Calculated properties

| formula | method | remark | result |
|---|---|---|---|
| Mg(OH)2 on GaS | r2SCAN+rVV10 with HSE06 band edges | - | conduction band step from GaS to Mg(OH)2 2.56 eV |
| bilayer with In2Se3-tet on top of ZrNI | r2SCAN+rVV10 with HSE06 band edges | - | conduction band step from ZrNI to In2Se3-tet 0.241 eV |
| bilayer with SnSe on top of SnSe2 | r2SCAN+rVV10 with HSE06 band edges | unreliable, as it has next to no gap | conduction band step from SnSe2 to SnSe 1.33 eV |
| bilayer with YOI on top of ZrS3 | r2SCAN+rVV10 with HSE06 band edges | - | conduction band step from ZrS3 to YOI 2.21 eV |